{"compound": "ThCr2Si2-type BaRh₂As₂", "method": "r2SCAN", "real part of the dielectric function at 633 nm": 4.6, "imaginary part of the relative permittivity at 633 nm": 11}
{"compound": "CuPd₂Te₂", "space_group": "Ibam", "method": "r2SCAN", "real part of the dielectric function at 633 nm": -4.8, "imaginary part of the relative permittivity at 633 nm": 10}
{"compound": "TaZn8", "space_group": "I4/mmm", "method": "r2SCAN", "real part of the dielectric function at 633 nm": 1.5, "imaginary part of the relative permittivity at 633 nm": 31}
{"compound": "Sr₃Al₂Ge₂", "space_group": "C2/m", "method": "r2SCAN", "real part of the dielectric function at 633 nm": 5.9, "imaginary part of the relative permittivity at 633 nm": 12}
{"compound": "BiMnCr₂O₈", "space_group": "Cmmm", "method": "r2SCAN+U", "real part of the dielectric function at 633 nm": 8.0, "imaginary part of the relative permittivity at 633 nm": 3.0}
{"compound": "Sr₂Pt₇Al₁₂", "space_group": "P6̄", "method": "r2SCAN", "real part of the dielectric function at 633 nm": -2.4, "imaginary part of the relative permittivity at 633 nm": 18}
{"compound": "Rh₅Zn₂Al", "space_group": "I4/mmm", "method": "r2SCAN", "real part of the dielectric function at 633 nm": -15, "imaginary part of the relative permittivity at 633 nm": 31}
{"compound": "Mg₃Zr₂NbN₆", "space_group": "C2/m", "method": "r2SCAN", "real part of the dielectric function at 633 nm": 6.0, "imaginary part of the relative permittivity at 633 nm": 0.45}
{"compound": "V3Mo2B6", "space_group": "Cmmm", "method": "r2SCAN", "real part of the dielectric function at 633 nm": -1.6, "imaginary part of the relative permittivity at 633 nm": 19}
{"compound": "Pt8Cu3B2", "space_group": "C2/m", "method": "r2SCAN", "real part of the dielectric function at 633 nm": -4.4, "imaginary part of the relative permittivity at 633 nm": 21}
{"compound": "Pt₄AgZn₅", "space_group": "P4/mmm", "method": "r2SCAN", "real part of the dielectric function at 633 nm": -7.6, "imaginary part of the relative permittivity at 633 nm": 13}
{"compound": "Sc3TiRu4", "space_group": "P4/mmm", "method": "r2SCAN", "real part of the dielectric function at 633 nm": 7.2, "imaginary part of the relative permittivity at 633 nm": 17}
{"compound": "ordered Ta₀.₅Nb₀.₅Al", "space_group": "P4/mmm", "method": "r2SCAN", "real part of the dielectric function at 633 nm": -6.7, "imaginary part of the relative permittivity at 633 nm": 19}
{"compound": "Sc₅MgAs₆", "space_group": "C2/m", "method": "r2SCAN", "real part of the dielectric function at 633 nm": 6.4, "imaginary part of the relative permittivity at 633 nm": 12}
{"compound": "La₄ZrP₅", "space_group": "I4", "method": "r2SCAN+rVV10", "real part of the dielectric function at 633 nm": 9.1, "imaginary part of the relative permittivity at 633 nm": 9.9}
{"compound": "Sr2RhAgC", "space_group": "P4/mmm", "method": "r2SCAN", "real part of the dielectric function at 633 nm": -1.9, "imaginary part of the relative permittivity at 633 nm": 15}
{"compound": "SrCuZn", "space_group": "C2/m", "method": "r2SCAN", "real part of the dielectric function at 633 nm": -9.2, "imaginary part of the relative permittivity at 633 nm": 11}
{"compound": "Ba₂AgSn", "space_group": "P2₁/m", "method": "r2SCAN", "real part of the dielectric function at 633 nm": 2.2, "imaginary part of the relative permittivity at 633 nm": 11}
{"compound": "Cu₄Al", "space_group": "P2₁/m", "method": "r2SCAN", "real part of the dielectric function at 633 nm": -18, "imaginary part of the relative permittivity at 633 nm": 7.0}
{"compound": "Nb₂NiSe₅", "space_group": "Cmcm", "method": "r2SCAN+rVV10", "real part of the dielectric function at 633 nm": 3.3, "imaginary part of the relative permittivity at 633 nm": 12}
{"compound": "LaCu₂Al₂", "space_group": "I4/mmm", "method": "r2SCAN", "real part of the dielectric function at 633 nm": -3.6, "imaginary part of the relative permittivity at 633 nm": 8.9}
{"compound": "La2YCu6", "space_group": "P6/mmm", "method": "r2SCAN", "real part of the dielectric function at 633 nm": -13, "imaginary part of the relative permittivity at 633 nm": 7.4}
{"compound": "Sc₄GeTe₃", "space_group": "I4/mmm", "method": "r2SCAN", "real part of the dielectric function at 633 nm": 6.4, "imaginary part of the relative permittivity at 633 nm": 9.4}
{"compound": "La10Sn4N3", "space_group": "I4/mmm", "method": "r2SCAN", "real part of the dielectric function at 633 nm": 4.5, "imaginary part of the relative permittivity at 633 nm": 14}